First-principles data

Y<sub>3</sub>ZrFe<sub>8</sub> (space group R3m, #160) by DFT (r2SCAN) -> formation energy -0.02 eV/atom
ordered Zn<sub>0.5</sub>Hg<sub>0.5</sub>Te (space group P3m1, #156) by r2SCAN+SOC -> formation energy -0.36 eV/atom
Pb<sub>2</sub>TiTaO<sub>6</sub> (space group P4/mmm, #123) by vdW-DF-C09 (remark: doubtful: it includes the strain energy of another functional's geometry) -> formation energy -2.49 eV/atom
TiPdPtGa (space group F-43m) by DFT (r2SCAN) -> formation energy -0.78 eV/atom
orthorhombic BeAg2GeTe4 (space group Ama2) by DFT (r2SCAN) -> formation energy -0.14 eV/atom
V<sub>2</sub>Ni<sub>3</sub>Pt (space group Pmm2, #25) by DFT (r2SCAN) -> formation energy -0.33 eV/atom
LaRhCu<sub>2</sub> (space group Pmmn, #59) by DFT (r2SCAN) -> formation energy -0.34 eV/atom
CaSnB<sub>12</sub> (space group Fm-3m, #225) by DFT (r2SCAN) -> formation energy -0.13 eV/atom